| formula | symmetry | functional | remark | result |
|---|---|---|---|---|
| PtNiSi | P3m1 | vdW-DF-C09 | - | unit cell volume (Z = 2) 79.77 Å³ |
| NaCu3Co4O12 | Im-3 | r²SCANh | - | unit cell volume 342.8 Å³; number of formula units Z 2; volume per atom 8.570 Å³ |
| ordered Ba0.5Ca0.5Pd2Zn2 | Cmmm | SOGGA11 | - | unit cell volume 425.3 Å³; number of atoms in the cell 20; volume per atom 21.26 Å³ |
| TiPd2 | I4/mmm | PET-OMAD-S (machine-learned potential) | - | unit cell volume (Z = 2) 89.40 Å³ |
| Cs2Mo3S3 | P-6m2 | r²SCAN+rVV10 | - | unit cell volume 400.8 Å³; number of atoms in the cell 16; volume per atom 25.05 Å³ |
| MoCo2Ni | P4/mmm | DFT (LDA) | - | unit cell volume 43.79 Å³; number of atoms in the cell 4; volume per atom 10.95 Å³ |
| marcasite-type iron diphosphide | Pnnm | PET-MAD-S 1.6+D3(BJ) (machine-learned potential) | - | unit cell volume 73.95 Å³; number of atoms in the cell 6 |
| KPtPb | P2_13 | DFT-r2SCAN | - | unit cell volume 392.2 Å³; number of atoms in the cell 12 |
| ZrFe6Ge4Si2 | P6/mmm | HSE12s | doubtful: this method may have relaxed the cell to another structure than the given one | unit cell volume (13 atoms) 192.8 Å³; volume per atom 14.83 Å³ |
| SrMg2TeO6 | R-3 | DFT-HSE06 | - | unit cell volume (hexagonal axes, 30 atoms) 378.7 Å³; volume per atom 12.62 Å³ |
| lanthanum scandate | I4/mcm | MACE-MPA-0+D3(BJ) (machine-learned potential) | - | unit cell volume 262.5 Å³; number of atoms in the cell 20 |
| carbon dioxide phase III | - | DFT (LDA) | - | unit cell volume (12 atoms) 141.2 Å³; volume per atom 11.77 Å³ |
| Ge2H2Cl4 | P21/c | PBEsol+D3 | - | unit cell volume (Z = 2) 335.9 Å³; volume per atom 21.00 Å³ |
| BaRh2Zn | C2/m | DFT-r2SCAN | - | unit cell volume 188.1 Å³; number of formula units Z 2 |
| Mn4SnC2As | P-6m2 | DFT-PBEsol | not the ground state | unit cell volume 91.81 Å³; number of formula units Z 1 |
| Cs2MgPb | Cmcm | DFT-r2SCAN | - | unit cell volume (16 atoms) 785.1 Å³ |
| Cd3SnAt8 | Pm | r²SCAN+rVV10 | - | unit cell volume 475.9 Å³; number of formula units Z 1 |
| ordered In0.5Al0.5N | P3m1 | PET-MAD-S 1.6 (machine-learned potential) | - | unit cell volume (4 atoms) 51.50 Å³ |
| Li2LuYTe4 | R-3m | DFT-HSE06 | - | unit cell volume (hexagonal axes) 676.3 Å³; number of atoms in the cell 24; volume per atom 28.18 Å³ |
| B13Ge2 | R-3m | DFT-PBE | - | unit cell volume (hexagonal axes, 45 atoms) 420.8 Å³ |
| ordered Hf0.5Ti0.5O2 | Pc | PET-OMat-S (machine-learned potential) | - | unit cell volume (12 atoms) 132.3 Å³ |
| RbK5P2 | P3m1 | DFT-HSE06 | - | unit cell volume 289.3 Å³; number of atoms in the cell 8 |
| Mg2Pt3Bi | P4/nmm | DFT-r2SCAN | - | unit cell volume (12 atoms) 225.5 Å³; volume per atom 18.79 Å³ |
| trinickel phosphide | I-4 | r²SCAN, at 300 K with vibrations | - | unit cell volume 344.6 Å³; number of formula units Z 8 |